Calculated properties

Crystal & Symmetry & System & Functional & Remark & Surface energy σ [J/m²] & expt. \\
\hline
orthorhombic Mg2In2O5(201) surface & Pbam & - & DFT-r2SCAN & may be polar & 1.61 & - \\
monoclinic Pb3SnSe4(010) surface & C2/m & d_slab = 4.3 Å & DFT-r2SCAN & - & 0.20 & - \\
orthorhombic Sc3Ni3Ga(114) surface & Cmcm & non-spin-polarized & DFT-r2SCAN & - & 1.56 & - \\
orthorhombic LaRhO3(001) surface & - & top layer 2 O, then O & DFT-r2SCAN & - & 1.54 & - \\
A15 Ti3Ir(310) surface & Pm-3n & - & DFT-r2SCAN & - & 2.29 & - \\
tetragonal YAlSi(101) surface & I41md & - & r2SCAN+rVV10 & - & 1.42 & - \\
2H-SiC(21-30) surface & P63mc & - & DFT-r2SCAN & - & 2.83 & SiC (hexagonal, P63mc): mean surface energy 3 J/m² \\
ErPt2 Laves phase(331) surface & - & - & DFT-r2SCAN & - & 1.64 & - \\